{"formula": "orthorhombic LiBiSCl₂", "sg": "Cmcm", "xc": "SevenNet-l3i5+D3(BJ) (machine-learned potential)", "cell volume V (Z = 4) [Å³]": 425.9}
{"formula": "tetragonal Rb₂CoNpO₆", "sg": "I4/mmm", "xc": "r²SCAN+U", "cell volume V [Å³]": 311.2, "number of atoms in the cell": 20}